First-principles data

orthorhombic CoLuSi (Pnma, No. 62) was studied in r2SCAN meta-GGA, where its ΔE<sub>hull</sub> equals 0.0 meV per atom, its E<sub>coh</sub> equals 5.29 eV atom⁻¹, its density of states at the Fermi level equals 0.58 per eV per atom, its unrenormalised electronic heat capacity coefficient equals 4.08 mJ/(mol K²) and its mass density equals 9.24 g/cm^3.

Within r2SCAN meta-GGA, Mg2RhCu3 (R-3m) is found to have a ΔE<sub>hull</sub> of 14 meV per atom, an E<sub>coh</sub> of 3.64 eV atom⁻¹, a density of states at the Fermi level of 0.41 per eV per atom, an unrenormalised electronic heat capacity coefficient of 5.76 mJ/(mol K²) and a mass density of 6.56 g/cm^3.

Within r2SCAN meta-GGA, Zr2VMo3 (R-3m) is found to have a ΔE<sub>hull</sub> of 0.0 meV per atom, an E<sub>coh</sub> of 5.63 eV atom⁻¹, a density of states at the Fermi level of 0.71 per eV per atom, an unrenormalised electronic heat capacity coefficient of 10.02 mJ/(mol K²) and a mass density of 8.11 g/cm^3.

Within r2SCAN meta-GGA, NbCoAu (I4mm) is found to have a ΔE<sub>hull</sub> of 62 meV per atom, an E<sub>coh</sub> of 4.92 eV atom⁻¹, a density of states at the Fermi level of 0.33 per eV per atom, an unrenormalised electronic heat capacity coefficient of 2.31 mJ/(mol K²), a mass density of 12.59 g/cm^3 and a formation energy per atom including spin-orbit coupling of -0.089 eV atom⁻¹.

Within r2SCAN meta-GGA, tetragonal Mn<sub>4</sub>Y<sub>3</sub>LaSi<sub>4</sub> (P4mm, No. 99) is found to have a ΔE<sub>hull</sub> of 12 meV per atom, an E<sub>coh</sub> of 4.64 eV atom⁻¹, a density of states at the Fermi level of 0.42 per eV per atom, an unrenormalised electronic heat capacity coefficient of 11.9 mJ/(mol K²) and a mass density of 5.09 g/cm^3.

Within r2SCAN meta-GGA, orthorhombic CrTiB<sub>2</sub> (Amm2, No. 38) is found to have a ΔE<sub>hull</sub> of 114 meV per atom, an E<sub>coh</sub> of 5.86 eV atom⁻¹, a density of states at the Fermi level of 0.17 per eV per atom, an unrenormalised electronic heat capacity coefficient of 1.60 mJ/(mol K²) and a mass density of 5.46 g/cm^3.

Within r2SCAN meta-GGA, monoclinic ZnAu<sub>8</sub>Pd<sub>2</sub> (C2/m, No. 12) is found to have a ΔE<sub>hull</sub> of 36 meV per atom, an E<sub>coh</sub> of 3.48 eV atom⁻¹, a density of states at the Fermi level of 0.31 per eV per atom, an unrenormalised electronic heat capacity coefficient of 8.1 mJ/(mol K²), a mass density of 16.77 g/cm^3 and a formation energy per atom including spin-orbit coupling of -0.120 eV atom⁻¹.

MnAlGe (Cm) was studied in r2SCAN meta-GGA, where its ΔE<sub>hull</sub> equals 146 meV per atom, its E<sub>coh</sub> equals 3.64 eV atom⁻¹, its density of states at the Fermi level equals 0.29 per eV per atom, its unrenormalised electronic heat capacity coefficient equals 2.04 mJ/(mol K²) and its mass density equals 6.02 g/cm^3. In the lab, MnAlGe (tetragonal, P4/nmm) shows a density of 5.65 g/cm³.

Within r2SCAN meta-GGA, monoclinic Al<sub>23</sub>Ni<sub>6</sub>Gd<sub>4</sub> (C2/m, No. 12) is found to have a ΔE<sub>hull</sub> of 1 meV per atom, an E<sub>coh</sub> of 4.37 eV atom⁻¹, a density of states at the Fermi level of 0.25 per eV per atom, an unrenormalised electronic heat capacity coefficient of 19.5 mJ/(mol K²) and a mass density of 4.95 g/cm^3.

Within r2SCAN meta-GGA, hexagonal TaLaSi<sub>3</sub> (P6<sub>3</sub>/mmc, No. 194) is found to have a ΔE<sub>hull</sub> of 15 meV per atom, an E<sub>coh</sub> of 5.82 eV atom⁻¹, a density of states at the Fermi level of 0.48 per eV per atom, an unrenormalised electronic heat capacity coefficient of 5.60 mJ/(mol K²), a mass density of 6.92 g/cm^3 and a formation energy per atom including spin-orbit coupling of -0.640 eV atom⁻¹.

Ca3Ga3Sn2O12 (Ia-3d) was studied in r2SCAN meta-GGA, where its ΔE<sub>hull</sub> equals 16 meV per atom, its E<sub>coh</sub> equals 5.13 eV atom⁻¹, its density of states at the Fermi level equals 0.55 per eV per atom, its unrenormalised electronic heat capacity coefficient equals 26.2 mJ/(mol K²), its mass density equals 5.05 g/cm^3 and its formation energy per atom including spin-orbit coupling equals -2.362 eV atom⁻¹.

Within r2SCAN+rVV10, rhombohedral AgSr<sub>2</sub>Si (R3m, No. 160) is found to have a ΔE<sub>hull</sub> of 92 meV per atom, an E<sub>coh</sub> of 3.30 eV atom⁻¹, a density of states at the Fermi level of 0.41 per eV per atom, an unrenormalised electronic heat capacity coefficient of 3.88 mJ/(mol K²) and a mass density of 3.76 g/cm^3.